Calculations on NbZn3 on SiGe(110) with r2SCAN with HSE06 band edges (remark: this method failed its lab check) yield an electron barrier height of 0.62 eV and a hole barrier height of 0.41 eV. With r2SCAN+rVV10 with HSE06 band edges, we obtain for the MoSi2(110)–1L-α-In2Se3 (tetrahedral In down) interface (remark: the sheet didn't stay whole; this method failed a lab check: a barrier's change between two contacts, against spectra) an electron barrier height of 0.255 eV and a hole barrier height of 1.282 eV. Calculations on Na(110) on YAlO3(100) (orthorhombic perovskite structure) with r2SCAN+rVV10 with HSE06 band edges yield an electron barrier height of 2.23 eV. With r2SCAN+rVV10 with HSE06 band edges, we obtain for hexagonal Ta2AlC(0001) on top of monoclinic YNbO4(010) (remark: this method failed a lab check: a barrier's change between two metals on one substrate) an electron barrier height of 0.737 eV and a hole barrier height of 4.45 eV.